Calculated properties

| Formula | Symmetry | Theory | Result |
|---|---|---|---|
| scheelite ZrGeO4 | - | revTPSS | unit cell volume 254.4 Å³; number of formula units Z 4 |
| rhombohedral InGaS3 | R32 | PBE+D3 | unit cell volume (hexagonal axes) 610.3 Å³; number of atoms in the cell 30; volume per atom 20.34 Å³ |
| thortveitite (Sc2Si2O7) | - | rigid-ion Morse (force field) | volume of the unit cell (Z = 2) 256.5 Å³ |
| hexagonal Cs2NbVS4 | P-6m2 | DFT (PBEsol) | volume of the conventional unit cell (Z = 1) 167.9 Å³; volume per atom 20.99 Å³ |
| hexagonal MoAs | P63/mmc | DFT-LDA | unit cell volume (Z = 2) 62.50 Å³ |
| hexagonal KBa2PCl2 | P63/mmc | r2SCAN+rVV10 | unit cell volume (12 atoms) 407.8 Å³ |
| orthorhombic Ba2HgBi2 | Ibam | MACE-MPA-0 (machine-learned potential) | volume of the unit cell (20 atoms) 827.0 Å³ |
| CuAlCl4 | P3121 | r2SCAN+rVV10 | unit cell volume 436.3 Å³; number of atoms in the cell 18 |
| tetragonal Ti21N23 | P4/mmm | DFT (PBEsol) | unit cell volume 417.1 Å³; number of atoms in the cell 44 |
| triclinic Be2Sb2O7 | P-1 | r2SCAN meta-GGA | unit-cell volume 224.4 Å³; number of atoms in the cell 22; volume per atom 10.20 Å³ |
| TiVC2 | C2/m | r2SCAN meta-GGA | unit-cell volume 151.5 Å³; number of atoms in the cell 16 |
| Tl2TeCl4Br2 | I4/m | HSE06 hybrid DFT | cell volume V (18 atoms) 585.9 Å³; volume per atom 32.55 Å³ |